Computed values

tetragonal Hf3Si2 (P4/mbm), 2p core orbital of silicon, reference: silicon, in space group 227
functional: DFT-r2SCAN
Fermi-referenced EB: 98.19 eV
binding energy shift ΔEB: -0.60 eV
core-level shift excluding final-state screening: -0.34 eV
BE shift due to core-hole screening: -0.26 eV

L12 Pt3Ga (Pm-3m), Pt 4f core level, reference: platinum, in space group 225
functional: DFT-r2SCAN
Fermi-referenced EB: 71.39 eV
binding energy shift ΔEB: 0.32 eV
core-level shift excluding final-state screening: -0.08 eV
BE shift due to core-hole screening: 0.39 eV

orthorhombic IrIn3 (Pnma), 4f7/2 core orbital of iridium
functional: DFT-HSE06
Fermi-referenced EB: 59.24 eV